{"compound": "trigonal francium lithium manganese hydride Fr2LiMnH6", "space_group": "P-3m1", "method": "r²SCAN with spin–orbit coupling", "anisotropy constant K [MJ/m³]": -0.12, "magneto-crystalline anisotropy energy E_MCA [meV per magnetic atom]": -0.13}
{"compound": "triclinic FeSeCl7", "space_group": "P1", "method": "r²SCAN with spin–orbit coupling", "anisotropy constant K [MJ/m³]": 0.040, "magneto-crystalline anisotropy energy E_MCA [meV per magnetic atom]": 0.060}
{"compound": "tetragonal intermetallic Ti3CoPd2", "space_group": "P4/mmm", "method": "r²SCAN with spin–orbit coupling", "anisotropy constant K [MJ/m³]": -0.11, "magneto-crystalline anisotropy energy E_MCA [meV per magnetic atom]": -0.030, "μ₀M_spin [T]": 0.26}
{"compound": "MnFe2SnC", "space_group": "C2/m", "method": "r²SCAN with spin–orbit coupling", "anisotropy constant K [MJ/m³]": 0.78, "magneto-crystalline anisotropy energy E_MCA [meV per magnetic atom]": 0.10}
{"compound": "tetragonal intermetallic CrCo2Pt", "space_group": "P4/mmm", "method": "r²SCAN with spin–orbit coupling", "anisotropy constant K [MJ/m³]": 7.81, "magneto-crystalline anisotropy energy E_MCA [meV per magnetic atom]": 0.82}
{"compound": "hexagonal iron boride FeB2", "space_group": "P63/mmc", "method": "r²SCAN with spin–orbit coupling", "anisotropy constant K [MJ/m³]": 1.05, "magneto-crystalline anisotropy energy E_MCA [meV per magnetic atom]": 0.15}
{"compound": "hexagonal vanadium molybdenum sulfide VMoS4", "space_group": "P-6m2", "method": "r²SCAN with spin–orbit coupling", "anisotropy constant K [MJ/m³]": -0.18, "magneto-crystalline anisotropy energy E_MCA [meV per magnetic atom]": -0.12, "μ₀M_spin [T]": 0.10}
{"compound": "tetragonal intermetallic Fe3Pt2", "space_group": "P4/mmm", "method": "r²SCAN with spin–orbit coupling", "anisotropy constant K [MJ/m³]": 5.58, "magneto-crystalline anisotropy energy E_MCA [meV per magnetic atom]": 0.78, "anisotropy field Ba [T]": 8.2, "dimensionless magnetic hardness (κ)": 1.55, "upper limit of the energy product [kJ/m³]": 582, "μ₀M_spin [T]": 1.71}